Task: estimate the r2SCAN+D3(BJ)-ATM result for Hf3 O1 Zn1 [Cmcm].
Answer: unit cell volume 321.0 Å³ and number of formula units Z 4

Q: What does DFT (r2SCAN) give for Fe2 Ga1 Ni2 [R$\bar{3}$m]?
A: The unit cell volume (hexagonal axes, 15 atoms) is 174.7 Å³.

Q: What does PET-OMAD-S (machine-learned potential) give for HgTe [F-43m]?
A: The unit cell volume (8 atoms) is 277.3 Å³.

Task: estimate the PET-OMat-S (machine-learned potential) result for Cu4 S6 Si1 Sn1 [Cm].
Answer: unit cell volume (24 atoms) 459.3 Å³ and volume per atom 19.14 Å³